Computed values

HfP2S6 [Fdd2]
functional: r2SCAN+rVV10
cell volume: 1879 Å³
number of formula units Z: 8